DFT results

Within r2SCAN+rVV10, double perovskite BiNaCs2Br6 is found to have an energy above hull of 8 meV/atom, a cohesive energy of 2.97 eV/atom, a density of 4.46 g/cm³ and a formation energy with spin-orbit coupling of -1.521 eV/atom.